Task: estimate the DFT-r2SCAN result for LaCuP<sub>2</sub> (space group Fmm2).
Answer: modulus of the copper nuclear quadrupole coupling e²Qq/h 3.64 MHz and highest Cu NQR frequency 1.83 MHz

Q: What does r²SCAN+rVV10 give for BiSbO<sub>3</sub> (space group R-3)?
A: The modulus of the antimony nuclear quadrupole coupling e²Qq/h is 549 MHz, the highest Sb NQR frequency is 165 MHz, the principal EFG component V<sub>zz</sub> at the O site is -5.71 ×10²¹ V/m², the oxygen electric field gradient (EFG) asymmetry parameter is 0.72, the modulus of the oxygen nuclear quadrupole coupling e²Qq/h is 3.53 MHz and the highest O NQR frequency is 0.978 MHz.

Task: estimate the DFT-r2SCAN result for TiCo<sub>2</sub>Pt (space group P4/mmm).
Answer: modulus of the cobalt nuclear quadrupole coupling e²Qq/h 53.5 MHz and highest Co NQR frequency 11.5 MHz

Task: estimate the r²SCAN+rVV10 result for C<sub>8</sub>H<sub>7</sub>KO<sub>2</sub>S (space group P2<sub>1</sub>/c).
Answer: modulus of the sulfur nuclear quadrupole coupling e²Qq/h 28.6 MHz and highest S NQR frequency 16.2 MHz

Task: estimate the DFT-r2SCAN result for Ca<sub>2</sub>Ni<sub>2</sub>Zn<sub>3</sub> (space group C2/m).
Answer: modulus of the nickel nuclear quadrupole coupling e²Qq/h 16.0 MHz and highest Ni NQR frequency 8.58 MHz

Q: What does DFT-r2SCAN give for BaAg2ZnIn (space group Imm2)?
A: The modulus of the zinc nuclear quadrupole coupling e²Qq/h is 9.52 MHz, the highest Zn NQR frequency is 2.85 MHz, the principal EFG component V<sub>zz</sub> at the In site is -7.90 ×10²¹ V/m², the indium electric field gradient (EFG) asymmetry parameter is 0.90, the modulus of the indium nuclear quadrupole coupling e²Qq/h is 147 MHz and the highest In NQR frequency is 22.9 MHz.

Task: estimate the DFT-r2SCAN result for La2Ir3GaGe4 (space group P-4m2).
Answer: modulus of the gallium nuclear quadrupole coupling e²Qq/h 23.7 MHz and highest Ga NQR frequency 11.9 MHz

Q: What does r²SCAN+rVV10 give for KAgTcBr<sub>6</sub> (space group P-31c)?
A: The modulus of the bromine nuclear quadrupole coupling e²Qq/h is 235 MHz and the highest Br NQR frequency is 119 MHz.

Task: estimate the DFT-r2SCAN result for Na<sub>4</sub>Al<sub>3</sub>Si<sub>3</sub>O<sub>12</sub>Cl (space group P-43n).
Answer: modulus of the aluminum nuclear quadrupole coupling e²Qq/h 1.06 MHz, highest Al NQR frequency 0.318 MHz, principal EFG component V<sub>zz</sub> at the Si site 0.26 ×10²¹ V/m², silicon electric field gradient (EFG) asymmetry parameter 0.00, principal EFG component V<sub>zz</sub> at the O site 5.86 ×10²¹ V/m² and oxygen electric field gradient (EFG) asymmetry parameter 0.27

Task: estimate the DFT-r2SCAN result for Hf<sub>2</sub>V<sub>3</sub>Rh (space group R-3m).
Answer: modulus of the vanadium nuclear quadrupole coupling e²Qq/h 1.22 MHz, highest V NQR frequency 0.240 MHz, principal EFG component V<sub>zz</sub> at the Rh site 0.36 ×10²¹ V/m² and rhodium electric field gradient (EFG) asymmetry parameter 0.00

Task: estimate the r²SCAN+U result for K<sub>2</sub>MnV<sub>2</sub>O<sub>7</sub> (space group P-42<sub>1</sub>m).
Answer: modulus of the manganese nuclear quadrupole coupling e²Qq/h 38.1 MHz, highest Mn NQR frequency 11.4 MHz, principal EFG component V<sub>zz</sub> at the V site 3.55 ×10²¹ V/m², vanadium electric field gradient (EFG) asymmetry parameter 0.73, modulus of the vanadium nuclear quadrupole coupling e²Qq/h 4.46 MHz and highest V NQR frequency 0.903 MHz

Task: estimate the DFT-r2SCAN result for InGe<sub>2</sub>TaO<sub>8</sub> (space group I-4m2).
Answer: modulus of the tantalum nuclear quadrupole coupling e²Qq/h 1036 MHz and highest Ta NQR frequency 222 MHz